* rhombohedral Mn1 Se1 Te1 Zn1 in No. 160: r²SCAN+rVV10 isochoric specific heat at 298 K 0.292 J/(g K)
* monoclinic Ba1 Cu1 F7 Mg1 in No. 14: r2SCAN isochoric specific heat at 298 K 0.585 J/(g K)
* B1 AgCl: r2SCAN isochoric specific heat at 298 K 0.340 J/(g K)
* monoclinic Li2 Mn1 S4 Sn1 in No. 7: r2SCAN isochoric specific heat at 298 K 0.558 J/(g K)